{"compound": "MnReGa2Si2", "space_group": "No. 74", "method": "DFT-r2SCAN", "remark": "doubtful", "hole mass (harmonic mean over directions) [m_e]": 0.564}
{"compound": "ScB2N3", "space_group": "No. 176", "system": "at the lattice parameters of AlB2N3", "method": "rVV10", "hole mass (harmonic mean over directions) [m_e]": 1.911}
{"compound": "W2Mo2SeTe7", "space_group": "No. 156", "method": "TASK", "remark": "doubtful", "hole mass (harmonic mean over directions) [m_e]": 1.373}
{"compound": "C3H5N3O8", "space_group": "No. 36", "system": "at 2 GPa", "method": "HISS", "remark": "doubtful", "hole mass (harmonic mean over directions) [m_e]": 3.857}
{"compound": "Sb4SSe3Te2", "space_group": "No. 160", "system": "-2% (0001) biaxial strain", "method": "rev-vdW-DF2", "hole mass (harmonic mean over directions) [m_e]": 0.530, "energy relative to the unstrained cell [meV/atom]": 6.103, "mean in-plane stress, positive in tension [GPa]": -1.742}
{"compound": "Ga3Al2P2Sb3", "space_group": "No. 8", "method": "PBEsol+D3(BJ)", "hole mass (harmonic mean over directions) [m_e]": 0.244}
{"compound": "CdGeCl6", "space_group": "No. 148", "system": "at the lattice parameters of CdSnCl6", "method": "DFT-PBEsol", "remark": "doubtful", "hole mass (harmonic mean over directions) [m_e]": 1.865}
{"compound": "alpha-Mg2C3", "method": "DFT-PBEsol", "remark": "doubtful", "hole mass (harmonic mean over directions) [m_e]": 1.260}